Simulation summary

## Be2Al2Si2P3N3 (space group P1)
r2SCAN results
mean P–neighbor distance (4 nearest neighbors): 2.206 angstrom